AlN [Fm-3m], self-trapped electron by r2SCAN (remark: no self-trapped carrier was found) -> polaron binding energy 0.00 eV
Cmc21 K2S3(110) on Fdd2 Au2O3(100) by r2SCAN+rVV10 with HSE06 band edges -> VBM of the film relative to the substrate 0.53 eV, CBM of the film relative to the substrate 0.40 eV